Calculated properties

## LiPd₄SiI₃ (P4/mmm, tetragonal)
r²SCAN+rVV10 results
average volume per atom: 23.2 Å³ per atom

## Na3Cu3N2 (R32)
r2SCAN results
average volume per atom: 16.8 Å³ per atom

## TaW₇ (Im3̄m, cubic)
rVV10 results
average volume per atom: 16.6 Å³ per atom

## SrCa3 (Pm-3m)
PBEsol results
average volume per atom: 43.2 Å³ per atom